Crystal  Space group  Method  Result
YHf₂B₆  P6/mmm  DFT-r2SCAN  conventional cell volume (Z = 1) 94.95 Å³
SrNi₂Sb₂  I4/mmm  DFT-r2SCAN  conventional cell volume 212.7 Å³; number of formula units Z 2
Hf₂VB₆  R-3m  PET-OMAD-S (machine-learned potential)  conventional cell volume (hexagonal axes) 246.0 Å³; number of atoms in the cell 27
CsCdInTe₃  C2/c  PBE+D3  conventional cell volume (96 atoms) 3850 Å³; volume per atom 40.10 Å³
PtNi2  Cmcm  MEAM (force field)  conventional cell volume (Z = 4) 147.7 Å³; volume per atom 12.31 Å³
WO₃  P6₃22  WC  conventional cell volume (8 atoms) 95.17 Å³; volume per atom 11.90 Å³
HfNb₂TaC₄  P2/m  HSEsol  conventional cell volume 89.32 Å³; number of formula units Z 1
Mg₂NCl  R-3m  DFT (LDA)  conventional cell volume (hexagonal axes) 164.4 Å³; number of formula units Z 3
B11 TiAu  P4/nmm  DFT-PBE  conventional cell volume (Z = 2) 68.93 Å³; volume per atom 17.23 Å³
Ni₃Au₃Sn₂  Pmm2  DFT-PBEsol  conventional cell volume (Z = 1) 124.6 Å³; volume per atom 15.58 Å³
TaNb5C3Se6  Cm  r2SCAN+D3(BJ)-ATM  conventional cell volume 526.8 Å³; number of formula units Z 2
K₃Ca(AsO₄)₂  C2/m  DFT-r2SCAN  conventional cell volume (28 atoms) 444.4 Å³
Nb₃V₃C₄  Amm2  PET-MAD-S 1.6 (machine-learned potential)  conventional cell volume (20 atoms) 216.4 Å³
TiS3  Cmcm  r2SCAN+rVV10  conventional cell volume (16 atoms) 301.7 Å³
ScOI  C2/m  rVV10  conventional cell volume (24 atoms) 544.5 Å³
SnGe₃  P-6m2  RPBE  conventional cell volume 223.3 Å³; number of formula units Z 2; volume per atom 27.92 Å³
AgCuSn₂  P3m1  SevenNet-0 (machine-learned potential)  conventional cell volume 86.21 Å³; number of atoms in the cell 4
Sr₂Ir₃Al  P6₃/mmc  DFT-r2SCAN  conventional cell volume 229.9 Å³; number of formula units Z 2; volume per atom 19.16 Å³
Ga₂InN₃  I4/mmm  DFT-PBE  conventional cell volume 131.5 Å³; number of formula units Z 2
Na₂Mn₂TiTe₆  C2/m  r2SCAN+rVV10  conventional cell volume (22 atoms) 620.8 Å³
In₃GaSb₄  I2₁2₁2₁  DFT-r2SCAN  conventional cell volume (32 atoms) 1073 Å³
HfTiO₄  C2/m  MACE-MPA-0 (machine-learned potential)  conventional cell volume 311.9 Å³; number of atoms in the cell 24
K₂PbMnV₂O₈  P-3m1  DFT-PBEsol  conventional cell volume (14 atoms) 195.5 Å³
MnNb₂O₆  P-31m  r2SCAN+U  conventional cell volume (Z = 1) 108.2 Å³